DFT results

LaY2Se3 (lanthanum yttrium selenide) in P-3m1 was studied in r²SCAN+rVV10, where its average partial charge on lanthanum by Bader partitioning equals 1.42 e, its average partial charge on yttrium by Bader partitioning equals 1.72 e and its average partial charge on selenium by Bader partitioning equals -1.62 e. Im-3m Cr(100) on P42/mnm SnO2(110) was studied in r²SCAN+rVV10 (remark: this method failed a lab check: work of separation), where its ideal work of separation equals 2.39 J/m2. Hf2V3Mn intermetallic in R-3m was studied in r2SCAN, where its imaginary part of the dielectric constant due to interband transitions at 3 eV equals 16 and its imaginary part of the dielectric constant due to interband transitions at 5 eV equals 7.7. Within r2SCAN, Rb2CuV2O12P2 in P21/c is found to have a net spin moment of 0.05 μ_B/atom.